Crystal; Symmetry; Case; Theory; Remark; Result
tetragonal FePd(001)/cubic SnF3(100) stack; -; -; r2SCAN+rVV10; this method failed a lab check: work of separation; separation work 1.93 J/m2
CoV2Se4; C2/m; -; r²SCAN; -; "electron density-of-states effective mass 1.5 m_e; N_c at 300 K 4.8e+19 per cm³; E(next same-spin CB) − E(lowest CB) 0.00 eV; hole effective mass 0.71 m_e; m_h* (DOS) 0.79 m_e; N_v at 300 K 1.8e+19 per cm³"
RuCd2Cl6; Pnnm, orthorhombic; -; r2SCAN+rVV10; -; "ρ_calc 4.48 g/cm³; formation energy ΔE_cp relative to the most competing phases 76 meV per atom; crystal binding energy relative to isolated atoms 3.01 eV per atom"
Sc2Se3; Fddd, orthorhombic; As-for-Se substitution, Wyckoff position 32h (0.12, 0.37, 0.21); DD-RSH-CAM; further charges may be stable; "E(3+/0) - E_VBM 0.23 eV; E_CBM - E(3+/0) 1.48 eV; E(0/-) - E_VBM 0.61 eV; E_CBM - E(0/-) 1.10 eV"
(331)-oriented Ta7AlN8 surface; Fm-3m, cubic; a half layer of Ta termination above 2 N; r²SCAN; -; work function 4.20 eV
Mg3Ru2O9; P-1; -; r2SCAN with independent particles and HSE06's gap, at long wavelengths; -; "IPA birefringence Δn(0) in the static limit 0.403; zero-frequency IPA refractive index n(0) 2.52"
non-crystalline silicon aluminum zirconium oxynitride (Si0.65Al0.21Zr0.14O0.74N0.77); -; -; r2SCAN+rVV10; "a learned potential made the glass; this method failed its lab check; its conductivities tend to be low"; harmonic (Allen-Feldman) thermal conductivity at 600 K 1.33 W/mK
NiTa5; C2/m, monoclinic; -; r²SCAN; -; "unscreened plasma energy of the conduction electrons 4.78 eV; lowest principal unscreened plasma frequency 3.68 eV; lowest plasmon excitation energy 21.47 eV; plasmonic quality factor −ε_1/ε_2 at 633 nm 0.32; solar absorptance of an opaque sample 34 %; T_vis of a 10 nm film 18 %"
AgCs5I4; I4/mmm, tetragonal; -; r2SCAN+rVV10; -; conduction-band effective mass parallel to the ab plane 0.35 m_e
Mn3LaGe2; P63/mmc, hexagonal; -; r²SCAN; -; "reflectance dip wavelength 440 nm; reflectivity at the dip 36 %"
MgH4O2Br2; C2/m, monoclinic; -; HSE06+BSE; -; "binding energy of the first direct exciton 0.749 eV; energy of the first bright exciton 5.016 eV; RI at 589 nm (incl. excitons) 1.772"
3C-SiC; -; vacancy-B pair (V_C–B_Si); r²SCAN; -; E_bind (B_Si^{-} + V_C^{2+} -> (B_Si-V_C)^{+}, positive = bound) 2.31 eV